DFT-r2SCAN gives chalcopyrite-type CuN$_2$P a C$_V$ at 50 K of 11.2 J/(mol K), a C$_V$ at 100 K of 26.0 J/(mol K), a C$_V$ at 200 K of 47.6 J/(mol K), a C$_V$ at 298 K of 63.6 J/(mol K), a C$_V$ at 600 K of 86.4 J/(mol K) and a C$_V$ at 1000 K of 94.4 J/(mol K).